{"formula": "LiAc3V2O9", "sg": "C2", "xc": "r²SCAN+U shifted to the HSE06 gap", "calculated onset above band gap [eV]": 0.44, "onset of direct absorption at 10 per μm [eV]": 2.95, "direct absorption at 589 nm [per μm]": 0.00, "efficiency of an ideal solar cell 0.5 μm thick by direct absorption [%]": 5.3}
{"formula": "Ta4AsP7", "sg": "P1", "xc": "HISS", "calculated band gap [eV]": 0.00}
{"formula": "K2RuBr6", "sg": "C2/m", "xc": "r²SCAN+rVV10", "magnetic moment [μB/atom]": 0.00}
{"formula": "LiTiTe2", "sg": "P-3m1", "xc": "r²SCAN", "bulk modulus [GPa]": 40}
{"formula": "As4S5", "sg": "P21", "xc": "r²SCAN+rVV10", "bulk modulus [GPa]": 11}
{"formula": "Ni(111) on BaO-terminated BaTiO3(001) (cubic perovskite type)", "xc": "r²SCAN+rVV10", "remark": "this method failed a lab check: a work of adhesion's change between two substrates", "work of separation [J/m²]": 0.770, "work of adhesion (at most twice the metal's surface energy) [J/m²]": 0.771, "contact angle [degrees]": 133}
{"formula": "fcc thallium", "xc": "r²SCAN", "unscreened plasma energy of free electrons [eV]": 8.93, "lowest plasmon [eV]": 10.23, "plasmonic quality −ε1/ε2 at 633 nm": 1.4, "sunlight absorbed by an opaque piece [%]": 17, "daylight through a 10 nm film [%]": 26, "mean interband ε2 from 800 to 2500 nm": 17}
{"formula": "Ba2HgO2Br2", "sg": "C2/m", "case": "+2.4% uniaxial strain along [001], other dimensions held", "xc": "HSE06+BSE", "binding energy of the lowest direct exciton [eV]": 1.329, "energy of the lowest bright exciton [eV]": 4.469, "refractive index at 589 nm with excitons": 2.076}
{"formula": "RbTl2ScF6", "sg": "P21/c", "xc": "r²SCAN", "electrons per atom (filled shells, Rb 4p)": 5.9, "band centre from the valence band top (filled shells, Rb 4p) [eV]": -7.89, "electrons per atom (filled shells, Tl 6s)": 1.9, "band centre from the valence band top (filled shells, Tl 6s) [eV]": -1.76, "electrons per atom (filled shells, Tl 6p)": 0.4, "band centre from the valence band top (filled shells, Tl 6p) [eV]": -2.44}
{"formula": "Bi6ZnO8(SO4)2", "sg": "C2", "xc": "r²SCAN", "remark": "signs depend on the cell's orientation", "piezoelectric stress coefficient (e34) [C/m²]": 0.49, "piezoelectric stress coefficient (e36) [C/m²]": 0.17}
{"formula": "ScReAl", "sg": "Imma", "xc": "r²SCAN, from the optical spectrum", "plasma energy of the free electrons [eV]": 4.74}
{"formula": "GaS(0001) [P63/mmc] on MgO(100) [Fm-3m]", "xc": "r²SCAN+rVV10", "work of separation [J/m²]": 0.361, "shortest distance across [Å]": 3.01, "interface dipole [eV]": -0.146}